Computed values

crystal	space group	system	functional	remark	result	experiment
ordered Ba<sub>0.8</sub>Sr<sub>0.2</sub>O	I4/m, tetragonal	-	DFT (r2SCAN)	-	computed band gap 2.5 eV	-
K2OsBr6	C2/m	(110) surface, 11.7 Å film	hybrid DFT (HSE06)	-	computed band gap 1.4 eV	-
ScGa3N4	Cm	-	the RPA on the bulk modulus (on r2SCAN's orbitals)	-	bulk modulus by the RPA 176.5 GPa	-
Mg2CoGa3	P63/mmc	-	r2SCAN with spin–orbit coupling	-	orbital moments (spins along c, Co) 0.058 μB	-
MnFeBr<sub>6</sub>	C2/c, monoclinic	-	r2SCAN+U+rVV10	-	net magnetic moment 0.0 μB/atom	-
PbTa<sub>2</sub>O<sub>6</sub>	C2/m, monoclinic	-	HSE06+BSE	-	binding energy of the lowest direct exciton 0.571 eV; energy of the lowest bright exciton 4.105 eV; refractive index at 589 nm with excitons 2.213	-
cubic ZrOS	-	holes	r2SCAN with spin–orbit coupling	-	highest power factor over relaxation time (with a coefficient of at least 100 microvolt per K, 300 K) 8.7 ×10¹⁰ W/(m K² s)	-
Si<sub>17</sub>C<sub>18</sub>	R3, rhombohedral	-	DFT (r2SCAN)	-	shear modulus 205 GPa; Young's modulus 474 GPa	-
Sc<sub>6</sub>CuSn<sub>2</sub>	P-62m, hexagonal	-	DFT (r2SCAN)	-	field gradient Vzz (Cu) 5.03 ×10²¹ V/m²; field gradient's asymmetry (Cu) 0.00; quadrupole coupling size (Cu) 26.8 MHz; highest NQR line (Cu) 13.4 MHz; field gradient Vzz (Sn) 11.6 ×10²¹ V/m²; field gradient's asymmetry (Sn) 0.00	-
CoAl<sub>6</sub>Si<sub>2</sub>	P-62m, hexagonal	(11-20) surface, top layer Al, then 2 Al, Al and CoSi<sub>2</sub>	DFT (r2SCAN)	-	work function 4.0 eV	-
LuB<sub>2</sub> deposited on ZnO(0001)	-	-	r2SCAN with HSE06 band edges	this method failed its lab check	electron barrier -0.56 eV; hole barrier 3.06 eV	-
AmOBr	P4/nmm	-	r2SCAN+rVV10	-	rms displacement at 298 K (Am, c) 0.117 Å; rms displacement at 298 K (Am, perpendicular to c) 0.075 Å; rms displacement at 298 K (O, c) 0.124 Å; rms displacement at 298 K (O, perpendicular to c) 0.080 Å; rms displacement at 298 K (Br, c) 0.116 Å; rms displacement at 298 K (Br, perpendicular to c) 0.112 Å	-
Cs2TlInI4	P2/m	-	PET-OMat-S (machine-learned potential)	-	lowest optical phonon at the zone centre (negative if imaginary) 16.22 cm⁻¹	-
SrSi<sub>7</sub>N<sub>10</sub>	Pc, monoclinic	O<sub>N</sub>, site 2a at 0.2 0.16 0.33	hybrid DFT (HSE06)	-	transition level above valence band (+1/-1) 3.86 eV; transition level below conduction band (+1/-1) 1.47 eV	-
LiTl<sub>2</sub>VCl<sub>6</sub>	C2/m, monoclinic	-	r2SCAN+U+rVV10	-	electron mass (along b) 3.8 m_e; electron mass (at 4° from [101]) 49 m_e	-
CuAu-type In<sub>0.5</sub>Ga<sub>0.5</sub>P	-	(210) surface	DFT (r2SCAN)	-	surface energy 0.9 J/m2	-
RaSrCdSb<sub>2</sub>	Cmc2<sub>1</sub>, orthorhombic	(010) surface, 9.4 Å film	hybrid DFT (HSE06)	-	surface electron affinity 1.8 eV	-
Li<sub>2</sub>SiO<sub>3</sub>(100)/Cr(110) interface	-	-	r2SCAN+rVV10	-	spacing 2.28 Å	-
K<sub>3</sub>Ag<sub>2</sub>AuAs<sub>2</sub>	C2/m, monoclinic	-	PET-OMat-S (machine-learned potential)	-	shear modulus (Hill average) 8.75 GPa; Young's modulus (Hill average) 23.13 GPa; highest zone-centre vibration of the computed cell 222.3 cm⁻¹; energy of mixing from K3Au3As2 and K3Ag3As2 in the R-3m structure -6.803 meV/atom; Poisson's ratio (Hill average) 0.322; longitudinal speed of sound in a polycrystal 2.613 km/s	-
Cr3Ir	Pm-3n	-	r2SCAN+rVV10	-	formation energy 0.0 eV/atom	-
Ca<sub>2</sub>Zn<sub>7</sub>F<sub>18</sub>	P-1, triclinic	-	DFT (r2SCAN)	-	distance to the next valence band 0.02 eV	-
InSe	Pnnm, orthorhombic	-	hybrid DFT (HSE06)	-	computed least direct gap 1.86 eV	InSe (rhombohedral, R3m): smallest direct gap = 1.35 eV
double perovskite Ca<sub>2</sub>ScSbO<sub>6</sub>	-	-	GW (G0W0@r2SCAN)	-	computed least direct gap 6.88 eV; quasiparticle weight at valence top 0.78; quasiparticle weight at conduction bottom 0.81; computed band gap with spin-orbit coupling 6.69 eV; computed least direct gap with spin-orbit coupling 6.89 eV	-
Sr2SnGe2	P4/mbm	-	DFT (r2SCAN)	-	mean Bader basin volume (Sr) 20.2 Å³; mean Bader basin volume (Sn) 36.7 Å³; mean Bader basin volume (Ge) 30.9 Å³	-
CsCdP	P63/mmc	-	DFT (r2SCAN)	-	density 4.666 g/cm³; mean distance to the nearest neighbour 2.993 Å; lattice constant a 4.432 Å; lattice constant c 11.56 Å; mean distance from the Cs site to its 12 nearest neighbours 3.860 Å	-
SrPbF6	R-3	-	DFT (PBEsol)	doubtful	hole mass (harmonic mean over directions) 7.554 m_e	-
AgIn<sub>5</sub>Se<sub>8</sub>	P-42m, tetragonal	-	r2SCAN+rVV10	-	hole mass (in the ab plane) 0.90 m_e; hole mass (along c) 37 m_e	-
TiIrF<sub>5</sub>	P-1, triclinic	-	r2SCAN+U	the magnetic order is undecided	net magnetic moment 0.1 μB/atom	-
MgAl<sub>2</sub>Se<sub>4</sub>/BiITe vdW heterojunction	-	-	r2SCAN+rVV10 with HSE06 band edges	this method failed a lab check: barrier for holes	hole barrier from the lower sheet into the upper -0.389 eV	-
Na<sub>3</sub>VF<sub>6</sub>	P2<sub>1</sub>/c, monoclinic	-	hybrid DFT (HSE06)	-	sizes of the largest moments within atomic spheres (V) 1.54 μB	-
TlCuHg2F8	P-1	-	r2SCAN+U	-	field gradient Vzz (Tl) 14.3 ×10²¹ V/m²; field gradient's asymmetry (Tl) 0.92; field gradient Vzz (Cu) -17.4 ×10²¹ V/m²; field gradient's asymmetry (Cu) 0.10; quadrupole coupling size (Cu) 92.4 MHz; highest NQR line (Cu) 46.3 MHz	-
orthorhombic Gd<sub>3</sub>NbO<sub>7</sub>(010) on top of orthorhombic La<sub>3</sub>TaO<sub>7</sub>(100)	-	-	r2SCAN+rVV10 with HSE06 band edges	4f levels left out	valence offset (film less substrate) 0.0630 eV; conduction offset (film less substrate) -0.605 eV	-